First-principles data

| compound | space group | case | method | remark | calculated electronic band gap [eV] | experiment |
|---|---|---|---|---|---|---|
| cubic Ca$_{2}$SiGeO$_{6}$ | Fm-3m, #225 | superlattice, 1/1 stacking | HSE06 hybrid DFT | - | 4.10 | - |
| tetragonal Ag$_{2}$CuSiSe$_{4}$ | I-4, #82 | - | r2SCAN meta-GGA | - | 0.00 | - |
| monoclinic Cu$_{2}$MgIn$_{2}$S$_{5}$ | Cm, #8 | - | HSE06 hybrid DFT | - | 1.30 | - |
| trigonal AcHgO$_{6}$I | P312, #149 | (10-10)-plane biaxial strain: +3%, cell clamped out of plane | DD-RSH-CAM | - | 4.42 | - |
| tetragonal Sc$_{5}$RhAg$_{4}$ (1 0 1) | P4/mmm, #123 | 13.0 Å thick film | optB88-vdW | - | 0.00 | - |
| tetragonal Sn$_{2}$Zr$_{2}$O | P4/mmm, #123 | - | HSE06 hybrid DFT | - | 0.00 | - |
| layered LiMoO$_{2}$ (10-10) | R-3m, #166 | 8.0 Å thick film | HSE12s | doubtful: the run may have ended in a false, metastable or unconverged electronic or spin state | 0.00 | - |
| hexagonal Rb$_{3}$TeS$_{2}$ | P-62m, #189 | - | HSE06 hybrid DFT | - | 1.26 | - |
| hexagonal URuSb | P-62m, #189 | - | r2SCAN meta-GGA | - | 0.00 | - |
| Hf2WPt | Cmmm | - | HSE06 hybrid DFT | - | 0.00 | - |
| hexagonal LaGa$_{2}$ | P6/mmm, #191 | - | HSE06 hybrid DFT | - | 0.00 | band gap = 0 eV (a metal, no gap) |
| orthorhombic EuIrSn$_{2}$ | Cmcm, #63 | - | r2SCAN meta-GGA | - | 0.00 | - |